r2SCAN with spin–orbit coupling predicts that CB electrons in Hf2Se3S in P-3m1 (remark: The undoped crystal's own electrons and holes change the coefficient by 10 μV/K or more up to 10¹⁸ per cm³ at 600 K and up to 10¹⁹ at 900 K, and the second set's often at heavier doping and lower temperature too. Those values hang on the gap, and on giving electrons and holes the same relaxation time. r2SCAN usually makes a gap too narrow. HSE06 gives these bands a gap of 1.05 eV) has a thermopower S with 1e+18 carriers/cm³ at room temperature of -512 μV/K, a thermopower S with 1e+19 carriers/cm³ at room temperature of -318 μV/K, a thermopower S with 1e+20 carriers/cm³ at room temperature of -150 μV/K and a thermopower S with 1e+21 carriers/cm³ at room temperature of -64 μV/K.